{"compound": "monolayer SnSe2 on NbSe2", "method": "r2SCAN+rVV10", "unrelaxed work of adhesion [J/m²]": 0.256, "interfacial spacing [Å]": 3.38, "contact work function [eV]": 5.79, "sheet-induced vacuum level shift [eV]": -0.116}
{"compound": "Au(111) contact to WSSe monolayer (Se side down)", "method": "r2SCAN+rVV10", "unrelaxed work of adhesion [J/m²]": 0.603, "interfacial spacing [Å]": 2.969, "contact work function [eV]": 5.249, "sheet-induced vacuum level shift [eV]": -0.131}
{"compound": "NbSe2 contact to WS2 monolayer", "method": "r2SCAN+rVV10", "unrelaxed work of adhesion [J/m²]": 0.305, "interfacial spacing [Å]": 3.37, "contact work function [eV]": 5.79, "sheet-induced vacuum level shift [eV]": -0.223}
{"compound": "Re(10-10) contact to MoSi2N4 monolayer", "method": "r2SCAN+rVV10", "unrelaxed work of adhesion [J/m²]": 0.528, "interfacial spacing [Å]": 2.99, "contact work function [eV]": 4.80, "sheet-induced vacuum level shift [eV]": -1.03}
{"compound": "Cu(111) contact to MoS2 monolayer", "method": "r2SCAN+rVV10", "unrelaxed work of adhesion [J/m²]": 1.03, "interfacial spacing [Å]": 2.31, "contact work function [eV]": 4.92, "sheet-induced vacuum level shift [eV]": -0.204}
{"compound": "graphite contact to PtS2 monolayer", "method": "r2SCAN+rVV10", "unrelaxed work of adhesion [J/m²]": 0.306, "interfacial spacing [Å]": 3.384, "contact work function [eV]": 4.312, "sheet-induced vacuum level shift [eV]": 0.459}
{"compound": "TiTe2 contact to WSi2N4 monolayer", "method": "r2SCAN+rVV10", "unrelaxed work of adhesion [J/m²]": 0.280, "interfacial spacing [Å]": 3.57, "contact work function [eV]": 5.03, "sheet-induced vacuum level shift [eV]": -0.168}
{"compound": "WSi2(110) contact to WSSe monolayer (Se side down)", "method": "r2SCAN+rVV10", "unrelaxed work of adhesion [J/m²]": 0.566, "interfacial spacing [Å]": 3.08, "contact work function [eV]": 4.36, "sheet-induced vacuum level shift [eV]": 0.405}
{"compound": "CuZn(110) contact to MoSSe monolayer (S side down)", "method": "r2SCAN+rVV10", "unrelaxed work of adhesion [J/m²]": 0.669}
{"compound": "Au(100) contact to MoS2 monolayer", "method": "r2SCAN+rVV10", "unrelaxed work of adhesion [J/m²]": 0.723, "interfacial spacing [Å]": 2.68, "contact work function [eV]": 5.20, "sheet-induced vacuum level shift [eV]": -0.306}
{"compound": "Ag(110) contact to WS2 monolayer", "method": "r2SCAN+rVV10", "unrelaxed work of adhesion [J/m²]": 0.698, "interfacial spacing [Å]": 2.526, "contact work function [eV]": 4.124}
{"compound": "Tl(0001) contact to SnSe2 monolayer", "method": "r2SCAN+rVV10", "unrelaxed work of adhesion [J/m²]": 0.752, "interfacial spacing [Å]": 2.722, "contact work function [eV]": 3.697, "sheet-induced vacuum level shift [eV]": 1.375}